| Crystal | Space group | Functional | Result |
|---|---|---|---|
| Sr2In6Cd | P-3m1 | MACE-MPA-0 (machine-learned potential) | volume of the conventional unit cell (9 atoms) 259.4 Å³ |
| SrSi | Cmcm | PBEsol | volume of the conventional unit cell (Z = 4) 214.4 Å³ |
| SnGeO4 | P2/c | rigid-ion Morse (force field) | volume of the conventional unit cell 126.3 Å³; number of formula units Z 2 |
| ZnLi3 | Pm-3m | LDA | volume of the conventional unit cell (Z = 1) 60.33 Å³ |